compound; space group; method; D(E_F) with spin-orbit interaction [per eV per atom]; E_coh (SOC) [eV per atom]
Sc3RuPt2; P4/mmm; r²SCAN; 0.34; 5.85